DFT (r2SCAN) predicts that Cu2S (Imm2) has a unit cell volume of 91.02 Å³ and a number of atoms in the cell of 6. r²SCANh predicts that LiLaOS (P4/nmm) has a unit cell volume of 140.6 Å³ and a number of atoms in the cell of 8. EAM (force field) gives Au3Cu2Ag3 (P-4m2) a unit cell volume (Z = 1) of 125.9 Å³. r²SCAN+D4 gives Bi4O5Se (P2/c) a unit cell volume (Z = 2) of 354.2 Å³. DFT (r2SCAN) gives CdZn2As2 (I4_1/acd) a unit cell volume (160 atoms) of 3525 Å³. DFT (r2SCAN) predicts that PbGe12Si11O48 (C2) has a unit cell volume of 1907 Å³ and a number of formula units Z of 2. DFT (r2SCAN) gives CsCuWTe4 (I-4) a unit cell volume (14 atoms) of 502.3 Å³. DFT (r2SCAN) predicts that Ba2ScIrO6 (Fm-3m) has a unit cell volume (Z = 4) of 540.0 Å³. PBE+D3(BJ) gives TiSnTe4 (P2/m) a unit cell volume (6 atoms) of 171.8 Å³ and a volume per atom of 28.63 Å³. DFT (r2SCAN) gives BaMg2Ga2N4 (Cm) a unit cell volume (18 atoms) of 240.5 Å³ and a volume per atom of 13.36 Å³. DFT (r2SCAN) gives Sn2Si2CGe3 (Amm2) a unit cell volume (16 atoms) of 344.5 Å³. DFT (r2SCAN) gives HInO2 (Pmn2_1) a unit cell volume (8 atoms) of 80.37 Å³. DFT (r2SCAN) gives Sr2Au4ZnSn3 (P-4m2) a unit cell volume of 241.0 Å³ and a number of formula units Z of 1. DFT (PBE) gives CsP4F13 (I-4) a unit cell volume (Z = 2) of 680.2 Å³. DFT (PBEsol) predicts that Mo3Cu (P2/m) has a unit cell volume of 58.09 Å³ and a number of atoms in the cell of 4. PBE+U predicts that CaYCr2O6 (Pmn2_1) has a unit cell volume (20 atoms) of 223.0 Å³. hybrid DFT (HSE06) gives La2Ni2SnSiAs2 (P4mm) a unit cell volume of 172.1 Å³, a number of formula units Z of 1 and a volume per atom of 21.51 Å³. N12 predicts that Sn2Bi2Te2S3 (Cm) has a unit cell volume (Z = 2) of 557.6 Å³. DFT (PBEsol) predicts that Rb2ZrBr6 (Fm-3m) has a unit cell volume of 1196 Å³ and a number of atoms in the cell of 36. DFT (r2SCAN) predicts that NaBa11Nd6Zn36 (Imm2) has a unit cell volume of 2709 Å³ and a number of atoms in the cell of 108. r²SCAN0 gives Ge (C2/m) a unit cell volume of 373.1 Å³ and a number of atoms in the cell of 16. r²SCAN+rVV10 gives CsErGeTe3 (P2_1/m) a unit cell volume of 452.4 Å³ and a number of atoms in the cell of 12. DFT (PBEsol) predicts that TiZn3 (P63/mmc) has a unit cell volume of 113.3 Å³, a number of atoms in the cell of 8 and a volume per atom of 14.16 Å³. PET-OMAD-S (machine-learned potential) predicts that InN (F-43m) has a unit cell volume of 124.3 Å³ and a number of atoms in the cell of 8. r²SCAN+rVV10 predicts that Cs4KInTe4 (I-4) has a unit cell volume (20 atoms) of 987.8 Å³ and a volume per atom of 49.39 Å³. DFT (r2SCAN) predicts that Ag3BiS3 (R3c) has a unit cell volume (hexagonal axes, 42 atoms) of 958.0 Å³ and a volume per atom of 22.81 Å³. hybrid DFT (HSE06) gives CuAgB2S4 (I-4) a unit cell volume of 242.4 Å³, a number of formula units Z of 2 and a volume per atom of 15.15 Å³. optPBE-vdW predicts that Mg2InO4 (I4/mmm) has a unit cell volume (14 atoms) of 187.9 Å³. r²SCAN+rVV10 predicts that delafossite AgLuO2 (R-3m) has a unit cell volume (hexagonal axes, 12 atoms) of 184.9 Å³ and a volume per atom of 15.41 Å³. DFT (r2SCAN) predicts that MgCd2S2Te (P3m1) has a unit cell volume (6 atoms) of 165.9 Å³. MACE-MPA-0 (machine-learned potential) gives Sr4BaO5 (I4/mmm) a unit cell volume of 369.7 Å³ and a number of formula units Z of 2. MACE-MPA-0+D3(BJ) (machine-learned potential) gives Y3NbO7 (Cmcm) a unit cell volume of 582.8 Å³ and a number of formula units Z of 4.